First-principles data

1. D022 TaAl3: LDA average DOS within approximately ±0.2 eV of the Fermi level 0.149 states/eV per atom
2. hafnium molybdenum nitride HfMoN2 (space group P-6m2, #187): r2SCAN (remark: doubtful) ab-plane electron-phonon resistivity at 300 K 124.9 μΩ cm, phonon-limited electrical resistivity ρ_c at 300 K 172.6 μΩ cm, λ_e-ph 1.667, 300 K electron mean free path 1.065 nm
3. NbO2Cl (space group Ama2, #40): r2SCAN+rVV10 frequency of the lowest-lying optical mode 58 cm-1, frequency of the highest optical mode at the Γ point (LO–TO splitting included) 929 cm-1, total hyperbolic bandwidth 632 cm-1, lowest IR-active phonon frequency 129 cm-1
4. YGeB (space group I4_1md, #109): r2SCAN computed energy gap 0.0 eV